Computed values

According to r2SCAN+rVV10, a monoclinic Bi2O3(010)/rhombohedral Sb2Te3(0001) junction has a work of separation of 0.27 J/m², a shortest nearest-neighbour distance across the interface of 3.14 Å and an interfacial dipole of -0.13 eV.

According to r2SCAN+rVV10, a cubic CeO2(111)/rhombohedral GeSb2Te4(0001) junction has a work of separation of 0.308 J/m², a shortest nearest-neighbour distance across the interface of 3.17 Å and an interfacial dipole of 0.128 eV.

According to r2SCAN+rVV10, a cubic LiBr(110)/cubic MgSc2S4(110) junction, coincidence cell 2 has a work of separation of 0.653 J/m², a shortest nearest-neighbour distance across the interface of 2.44 Å and an interfacial dipole of 0.0667 eV.

According to r2SCAN+rVV10, an orthorhombic GeSe(100)/cubic BP(110) junction has a work of separation of 1.10 J/m², a shortest nearest-neighbour distance across the interface of 2.05 Å and an interfacial dipole of -1.23 eV.